Computed values

According to r²SCAN+rVV10 shifted to the HSE06 gap, Rb5TaS4F2 (Amm2, No. 38) has an onset of direct absorption at 1 per μm of 4.06 eV, a theoretical onset above band gap of 0.03 eV, an onset of direct absorption at 10 per μm of 4.26 eV, a direct absorption at 589 nm of 0.00 per μm and an efficiency of an ideal solar cell 0.5 μm thick by direct absorption of 0.0 %. According to r²SCAN shifted to the HSE06 gap, Tl2HgSiF6 (C2/m, No. 12) has an onset of direct absorption at 1 per μm of 4.30 eV, a theoretical onset above band gap of 0.97 eV, an onset of direct absorption at 10 per μm of 4.34 eV, a direct absorption at 589 nm of 0.00 per μm and an efficiency of an ideal solar cell 0.5 μm thick by direct absorption of 0.0 %. At the r²SCAN shifted to the HSE06 gap level, Sr2AgAuO4 (C2/m, No. 12) shows an onset of direct absorption at 1 per μm of 2.93 eV, a theoretical onset above band gap of 0.35 eV, an onset of direct absorption at 10 per μm of 2.99 eV, a direct absorption at 589 nm of 0.00 per μm and an efficiency of an ideal solar cell 0.5 μm thick by direct absorption of 4.8 %. According to r²SCAN shifted to the HSE06 gap, lithium thioantimonate (Li3SbS4) (Pmn21, No. 31) has an onset of direct absorption at 1 per μm of 3.50 eV, a theoretical onset above band gap of 0.15 eV, an onset of direct absorption at 10 per μm of 3.69 eV, a direct absorption at 589 nm of 0.00 per μm and an efficiency of an ideal solar cell 0.5 μm thick by direct absorption of 1.2 %. At the r²SCAN shifted to the HSE06 gap level, CaLaGa3OS6 (P21, No. 4) shows an onset of direct absorption at 1 per μm of 4.05 eV, a theoretical onset above band gap of 0.24 eV, an onset of direct absorption at 10 per μm of 4.43 eV, a direct absorption at 589 nm of 0.00 per μm and an efficiency of an ideal solar cell 0.5 μm thick by direct absorption of 0.1 %. At the r²SCAN shifted to the HSE06 gap level, Li2CuBr3 (Imm2, No. 44) shows an onset of direct absorption at 1 per μm of 3.98 eV, a theoretical onset above band gap of 0.17 eV, an onset of direct absorption at 10 per μm of 5.10 eV, a direct absorption at 589 nm of 0.00 per μm and an efficiency of an ideal solar cell 0.5 μm thick by direct absorption of 0.1 %. At the r²SCAN+rVV10 shifted to the HSE06 gap level, SrAg2SnBr6 (R-3) shows an onset of direct absorption at 1 per μm of 3.74 eV, a theoretical onset above band gap of 0.11 eV, an onset of direct absorption at 10 per μm of 3.84 eV, a direct absorption at 589 nm of 0.00 per μm and an efficiency of an ideal solar cell 0.5 μm thick by direct absorption of 0.4 %. At the r²SCAN shifted to the HSE06 gap level, TlSrRhF6 (Imma) shows an onset of direct absorption at 1 per μm of 3.84 eV, a theoretical onset above band gap of 0.79 eV, an onset of direct absorption at 10 per μm of 3.91 eV, a direct absorption at 589 nm of 0.00 per μm and an efficiency of an ideal solar cell 0.5 μm thick by direct absorption of 0.8 %. According to r²SCAN+rVV10 shifted to the HSE06 gap, C12H11NO4 (P-1) has an onset of direct absorption at 1 per μm of 4.01 eV, a theoretical onset above band gap of 0.09 eV, an onset of direct absorption at 10 per μm of 4.11 eV, a direct absorption at 589 nm of 0.00 per μm and an efficiency of an ideal solar cell 0.5 μm thick by direct absorption of 0.0 %. At the r²SCAN+U+rVV10 shifted to the HSE06 gap level, nickel hydrazinium sulfate (Ni(N2H5)2(SO4)2) (P-1, No. 2) shows an onset of direct absorption at 1 per μm of 5.84 eV, a theoretical onset above band gap of 0.30 eV, an onset of direct absorption at 10 per μm of 6.41 eV, a direct absorption at 589 nm of 0.00 per μm and an efficiency of an ideal solar cell 0.5 μm thick by direct absorption of 0.0 %. At the r²SCAN+rVV10 shifted to the HSE06 gap level, PbPu2Cl8 (C2/m) shows an onset of direct absorption at 1 per μm of 3.55 eV, a theoretical onset above band gap of 0.07 eV, an onset of direct absorption at 10 per μm of 5.51 eV, a direct absorption at 589 nm of 0.00 per μm and an efficiency of an ideal solar cell 0.5 μm thick by direct absorption of 0.7 %. According to r²SCAN+rVV10 shifted to the HSE06 gap, C2H9BKN (P21/c) has an onset of direct absorption at 1 per μm of 5.23 eV, a theoretical onset above band gap of 0.21 eV, an onset of direct absorption at 10 per μm of 5.77 eV, a direct absorption at 589 nm of 0.00 per μm and an efficiency of an ideal solar cell 0.5 μm thick by direct absorption of 0.0 %. At the r²SCAN shifted to the HSE06 gap level, tetrabasic lead sulfate (Pb5O4(SO4)) shows an onset of direct absorption at 1 per μm of 3.72 eV, a theoretical onset above band gap of 0.28 eV, an onset of direct absorption at 10 per μm of 4.05 eV, a direct absorption at 589 nm of 0.00 per μm and an efficiency of an ideal solar cell 0.5 μm thick by direct absorption of 0.7 %. At the r²SCAN shifted to the HSE06 gap level, FrBa2Zn2F9 (R3m) shows an onset of direct absorption at 1 per μm of 7.74 eV, a theoretical onset above band gap of 0.57 eV, an onset of direct absorption at 10 per μm of 8.78 eV, a direct absorption at 589 nm of 0.00 per μm and an efficiency of an ideal solar cell 0.5 μm thick by direct absorption of 0.0 %. At the r²SCAN+rVV10 shifted to the HSE06 gap level, C8H5FO4 (P21/m, No. 11) shows an onset of direct absorption at 1 per μm of 4.31 eV, a theoretical onset above band gap of 0.21 eV, an onset of direct absorption at 10 per μm of 4.40 eV, a direct absorption at 589 nm of 0.00 per μm and an efficiency of an ideal solar cell 0.5 μm thick by direct absorption of 0.0 %. At the r²SCAN+U shifted to the HSE06 gap level, Sr2FeSbO6 (C2/m, No. 12) shows an onset of direct absorption at 1 per μm of 3.93 eV, a theoretical onset above band gap of 0.45 eV, an onset of direct absorption at 10 per μm of 4.13 eV, a direct absorption at 589 nm of 0.00 per μm and an efficiency of an ideal solar cell 0.5 μm thick by direct absorption of 0.1 %. According to r²SCAN shifted to the HSE06 gap, α-BBO has an onset of direct absorption at 1 per μm of 6.85 eV, a theoretical onset above band gap of 0.66 eV, an onset of direct absorption at 10 per μm of 8.23 eV, a direct absorption at 589 nm of 0.00 per μm and an efficiency of an ideal solar cell 0.5 μm thick by direct absorption of 0.0 %. At the r²SCAN shifted to the HSE06 gap level, SrCoIO6 (P312, No. 149) shows an onset of direct absorption at 1 per μm of 4.44 eV, a theoretical onset above band gap of 0.26 eV, an onset of direct absorption at 10 per μm of 4.62 eV, a direct absorption at 589 nm of 0.00 per μm and an efficiency of an ideal solar cell 0.5 μm thick by direct absorption of 0.0 %. At the r²SCAN shifted to the HSE06 gap level, Nd(OH)Se (P21/m, No. 11) (remark: 4f levels left out) shows an onset of direct absorption at 1 per μm of 3.55 eV, a theoretical onset above band gap of 0.53 eV, an onset of direct absorption at 10 per μm of 3.93 eV, a direct absorption at 589 nm of 0.00 per μm and an efficiency of an ideal solar cell 0.5 μm thick by direct absorption of 0.9 %. According to r²SCAN+rVV10 shifted to the HSE06 gap, KNaAl2Br8 (R-3) has an onset of direct absorption at 1 per μm of 5.61 eV, a theoretical onset above band gap of 0.10 eV, an onset of direct absorption at 10 per μm of 6.41 eV, a direct absorption at 589 nm of 0.00 per μm and an efficiency of an ideal solar cell 0.5 μm thick by direct absorption of 0.0 %. At the r²SCAN shifted to the HSE06 gap level, Fr2KCmF6 (I4/m, No. 87) shows an onset of direct absorption at 1 per μm of 7.72 eV, a theoretical onset above band gap of 2.07 eV, an onset of direct absorption at 10 per μm of 7.84 eV, a direct absorption at 589 nm of 0.00 per μm and an efficiency of an ideal solar cell 0.5 μm thick by direct absorption of 0.0 %. At the r²SCAN shifted to the HSE06 gap level, BOYS (Sr3Y(BO3)3) (R-3, No. 148) shows an onset of direct absorption at 1 per μm of 7.09 eV, a theoretical onset above band gap of 0.66 eV, an onset of direct absorption at 10 per μm of 7.55 eV, a direct absorption at 589 nm of 0.00 per μm and an efficiency of an ideal solar cell 0.5 μm thick by direct absorption of 0.0 %. At the r²SCAN shifted to the HSE06 gap level, Ag2ZnZr2F14 (C2/m, No. 12) shows an onset of direct absorption at 1 per μm of 3.04 eV, a theoretical onset above band gap of 0.08 eV, an onset of direct absorption at 10 per μm of 3.21 eV, a direct absorption at 589 nm of 0.00 per μm and an efficiency of an ideal solar cell 0.5 μm thick by direct absorption of 3.9 %. At the r²SCAN shifted to the HSE06 gap + SOC level, TlH2Cl3 (C2/c) shows an onset of direct absorption at 1 per μm of 5.18 eV, a theoretical onset above band gap of 0.18 eV, an onset of direct absorption at 10 per μm of 5.23 eV, a direct absorption at 589 nm of 0.00 per μm and an efficiency of an ideal solar cell 0.5 μm thick by direct absorption of 0.0 %. At the r²SCAN+rVV10 shifted to the HSE06 gap level, C10H12N2O5 (P21, No. 4) shows an onset of direct absorption at 1 per μm of 5.18 eV, a theoretical onset above band gap of 0.06 eV, an onset of direct absorption at 10 per μm of 5.26 eV, a direct absorption at 589 nm of 0.00 per μm and an efficiency of an ideal solar cell 0.5 μm thick by direct absorption of 0.0 %. According to r²SCAN shifted to the HSE06 gap, RbLi2Mg2F7 (I4/mmm, No. 139) has an onset of direct absorption at 1 per μm of 10.05 eV, a theoretical onset above band gap of 0.33 eV, an onset of direct absorption at 10 per μm of 10.51 eV, a direct absorption at 589 nm of 0.00 per μm and an efficiency of an ideal solar cell 0.5 μm thick by direct absorption of 0.0 %. According to r²SCAN shifted to the HSE06 gap, silica (SiO2) (P6322, No. 182) has an onset of direct absorption at 1 per μm of 9.16 eV, a theoretical onset above band gap of 1.85 eV, an onset of direct absorption at 10 per μm of 9.55 eV, a direct absorption at 589 nm of 0.00 per μm and an efficiency of an ideal solar cell 0.5 μm thick by direct absorption of 0.0 %. According to r²SCAN+U+rVV10 shifted to the HSE06 gap, K2TlCrCl6 (P21/c, No. 14) has an onset of direct absorption at 1 per μm of 3.40 eV, a theoretical onset above band gap of 0.02 eV, an onset of direct absorption at 10 per μm of 3.42 eV, a direct absorption at 589 nm of 0.00 per μm and an efficiency of an ideal solar cell 0.5 μm thick by direct absorption of 1.5 %. According to r²SCAN+rVV10 shifted to the HSE06 gap, C3H3O3N2Br (P21/m) has an onset of direct absorption at 1 per μm of 4.36 eV, a theoretical onset above band gap of 0.23 eV, an onset of direct absorption at 10 per μm of 4.54 eV, a direct absorption at 589 nm of 0.00 per μm and an efficiency of an ideal solar cell 0.5 μm thick by direct absorption of 0.0 %. According to r²SCAN shifted to the HSE06 gap, RbLiCN2 (P2/c, No. 13) has an onset of direct absorption at 1 per μm of 5.26 eV, a theoretical onset above band gap of 0.69 eV, an onset of direct absorption at 10 per μm of 5.71 eV, a direct absorption at 589 nm of 0.00 per μm and an efficiency of an ideal solar cell 0.5 μm thick by direct absorption of 0.0 %. According to r²SCAN shifted to the HSE06 gap, NaLiSnO3 (C2/m, No. 12) has an onset of direct absorption at 1 per μm of 5.01 eV, a theoretical onset above band gap of 0.25 eV, an onset of direct absorption at 10 per μm of 5.44 eV, a direct absorption at 589 nm of 0.00 per μm and an efficiency of an ideal solar cell 0.5 μm thick by direct absorption of 0.0 %. At the r²SCAN shifted to the HSE06 gap level, MgSi(BO3)2 (R-3, No. 148) shows an onset of direct absorption at 1 per μm of 8.16 eV, a theoretical onset above band gap of 0.37 eV, an onset of direct absorption at 10 per μm of 9.12 eV, a direct absorption at 589 nm of 0.00 per μm and an efficiency of an ideal solar cell 0.5 μm thick by direct absorption of 0.0 %.